Calculated properties

| Formula | Space group | Theory | Remark | Result |
|---|---|---|---|---|
| Ag₂Ga₂TeS₃ | C2, No. 5 | a photodiode's simulation (drift-diffusion, with HSE06's gap and carriers and r2SCAN+rVV10's spectrum) | for evenly absorbed light, since the calculation absorbs none | photodiode 3 dB bandwidth 16.03 GHz; saturation photocurrent density 5068.8 A/cm² |
| WFe14Al | P4/mmm | r2SCAN meta-GGA | - | shear modulus μ 70 GPa |
| LaO₂ | I4/mmm, No. 139 | r2SCAN meta-GGA | - | mean atomic volume 13.6 Å3/atom |
| NaMnInCl₆ | P4₂nm, No. 102 | HSE06 hybrid DFT | - | largest absolute integrated magnetization in any Mn atomic sphere 4.50 μ_B |
| LaSc₂Ag₂In₂ | R3̄m, No. 166 | r2SCAN meta-GGA | metallic, and in good metals electrons carry most of the heat | bulk/shear modulus ratio 1.88; speed of longitudinal sound waves 4.01 km/s; sound velocity v_T (shear mode) 2.24 km/s; v_m 2.49 km/s; characteristic Debye temperature Θ 256 K; minimal lattice thermal conductivity (k_min) 0.56 W m-1 K-1 |
| AuSnNb2S4 | P-3m1 | r2SCAN meta-GGA | - | unscreened intraband plasma energy 3.45 eV; minimum unscreened plasma energy over polarizations 1.66 eV; energy of the lowest plasmon mode 19.95 eV; fraction of incident sunlight absorbed by an opaque specimen 58 %; daylight transmittance of a 10 nm film 40 %; hyperbolic bandwidth 0.36 eV |
| P42/nmc ZrO2(100) on Cmc21 Ca3Ti2O7(100) | - | r2SCAN+rVV10 with HSE06 band edges | - | valence band offset of the film with respect to the substrate 0.30 eV; conduction band offset of the film with respect to the substrate 1.96 eV |
| Ba₃Sr₇Ga₄ | C2/m, No. 12 | r2SCAN meta-GGA | - | density of states at the Fermi energy 0.70 per eV per atom |